DFT results

crystal & symmetry & system & method & lowest zone-centre optic mode frequency (negative when imaginary) [1/cm] \\
\hline
NiCuAl2 & Fm-3m & - & PET-OMat-S (machine-learned potential) & 142.8 \\
tetragonal LaScCu2 & P4/mmm, #123 & at the lattice parameters of LaScZn2 & BEEF-vdW & 89.58 \\